Computed values

Q: What does r2SCAN with HSE06 band edges give for B on N's site in Si2ON2 in Cmc21 (remark: further charges may be stable)?
A: The double donor level (2+/1+) above E<sub>v</sub> is 0.59 eV, the double donor level (2+/1+) below E<sub>c</sub> is 6.01 eV, the donor level (1+/0) above E<sub>v</sub> is 0.65 eV, the donor ionization energy (1+/0) is 5.96 eV, the acceptor ionization energy (0/1−) is 3.15 eV and the acceptor level (0/1−) below E<sub>c</sub> is 3.46 eV.

Q: What does r2SCAN meta-GGA give for Rb2NaErF6 in Fm-3m (remark: has imaginary modes)?
A: The largest ω<sub>LO</sub> among the polar modes is 475 cm^-1.